First-principles data

With MACE-MPA-0 (machine-learned potential), we obtain for half-Heusler AuMnSb (remark: not the ground state) a conventional cell volume (12 atoms) of 270.3 Å³ and a volume per atom of 22.52 Å³. With r2SCAN, we obtain for HfMoAl intermetallic (space group Amm2) a unit cell volume of 420.2 Å³ and a number of atoms in the cell of 24.